| Crystal | Symmetry | System | Functional | Remark | Result |
|---|---|---|---|---|---|
| BaTiO3–LaScO3 heterointerface, pseudomorphic on BaTiO3(001) | - | - | a dielectric-dependent hybrid with spin–orbit coupling | this method failed a lab check: barrier for electrons | electron barrier from BaTiO3 into LaScO3 2.801 eV |
| Na8CeO6 | #148 | - | r2SCAN shifted to the HSE06 gap | - | refractive index for 589 nm light polarised normal to the c axis 1.75; refractive index n_c at 589 nm 1.76 |
| AuCuSc2O4 | #187 | at 4 GPa | HSE | - | theoretical E_g 3.1 eV |
| Ce4Si2O7S3 | I41/amd | - | r²SCAN | - | largest local spin moment inside an integration sphere 0.95 μB; average spin splitting in the highest 1 eV of occupied states 0.001 eV; mean spin-splitting energy over the first 1 eV of the unoccupied bands 0.004 eV; ΔE (lowest non-altermagnetic order minus lowest altermagnetic order) 0.1 meV per magnetic atom |